Computed values

[DFT-PBEsol] TiOsCoGa intermetallic (F-43m), on the lattice of TiFeCoGa: total magnetic moment per atom = 0.00 Bohr magnetons per atom
[HSE06 + SOC] Sr(IO3)2·H2O (C2/c), electrons: Seebeck coefficient at 900 K and a carrier concentration of 1e+18 cm⁻³ = -724 μV/K, Seebeck coefficient at 900 K and a carrier concentration of 1e+19 cm⁻³ = -526 μV/K, Seebeck coefficient at 900 K and a carrier concentration of 1e+20 cm⁻³ = -329 μV/K, Seebeck coefficient at 900 K and a carrier concentration of 1e+21 cm⁻³ = -140 μV/K
[DFT (r2SCAN)] O-phase Ti2NbAl: incompressibility = 134 GPa
[DFT (r2SCAN)] Ca2Hf2ON3 (R-3m): width of the transparency window above the lowest plasmon = 0.99 eV, width of the hyperbolic energy window = 0.00 eV, CIE 1976 a,b chroma = 26, CIE L* = 31, redness (a*) = 5, CIELAB b* = -25
[DFT (r2SCAN)] Al2Sn(BO3)2F2 (I41/amd), at 300 K: ω at 50% κ_ph accumulation = 61 cm^-1, ω at 90% κ_ph accumulation = 206 cm^-1
[r2SCAN+rVV10] Rb3Y2PaS6 (rubidium yttrium protactinium sulfide) (C2/m): ρ × λ (worst axis) = 192 ×10⁻¹⁶ Ω m²
[DFT (r2SCAN)] Y3RhSn2 intermetallic (Pnma): DOS at the Fermi level (SOC included) = 0.40 per eV per atom
[DFT-PBEsol] I1 Nb1 Se1(001) surface (F-43m), 10.7 Å film: surface EA = 4.45 eV
[DFT (r2SCAN)] Hf3N4 (Pnma): m_h* along a = 0.46 m_e, b-axis hole effective mass = 0.77 m_e, m_h* (∥ c) = 1.5 m_e
[r2SCAN+U] MgAl0.5V1.5O4 (I4_1/a), random alloy: mixing enthalpy ΔH_mix = 8.8 meV atom⁻¹, regular solution parameter Ω = 0.164 eV per shared site, D_calc = 4.07 g/cc
[DFT (r2SCAN)] LaAg2SnGe (I4mm), (100) surface, 6.6 Å film: average DOS within approximately ±0.2 eV of the Fermi level = 0.435 states/eV per atom
[r2SCAN + SOC] Ge1 K1 Rb1 S2 Se1 (C2/m): spin splitting of the valence band = 0.00 meV, VB spin-splitting coefficient α = 0.00 eV Å, CB spin splitting = 0.00 meV, spin-splitting parameter α of the conduction band = 0.00 eV Å